Computed values

* VPdAl2 (space group P4/mmm): vdW-DF2 (remark: without LO-TO splitting) highest Γ-point phonon frequency 323 1/cm
* Sc3GaN4 (space group Cmmm), -1.5% biaxial strain in the (010) plane, other dimensions held: DFT-PBEsol (remark: without LO-TO splitting) highest Γ-point phonon frequency 693 1/cm
* AgRbBi₂S₄ (space group C2): DFT-r2SCAN (remark: without LO-TO splitting) highest Γ-point phonon frequency 304 1/cm
* MnC4N6 (space group Pnnm): DFT-r2SCAN (remark: without LO-TO splitting) highest Γ-point phonon frequency 2325 1/cm